Computed values

crystal  symmetry  functional  calculated band gap [eV]
Ni6Zn2Ge  P-62m, no. 189  r2SCAN meta-GGA  0.0